Simulation summary

Calculations on Tb3GaTe2 in Immm (temperature: 300, mass of: Ga, mass: 280.0) with Boltzmann equation in the hybrid HSE06, with Ga's mass set to 280 yield a mean frequency-normalised phonon broadening at 300 K from HSE06 Boltzmann transport with one element's atomic mass artificially changed of 0.74 %, a coherence fraction κ_C/κ_L at 300 K (HSE06 phonon BTE, one element's mass changed) of 1.15 %, a relative contribution of four-phonon processes to the scattering of heat-carrying modes at 300 K, from the HSE06 Boltzmann transport equation with the atomic mass of one element modified of 12.6 % and a Λ_50% of κ_L accumulation (300 K, BTE, HSE06, one element's mass changed) of 38.4 nm.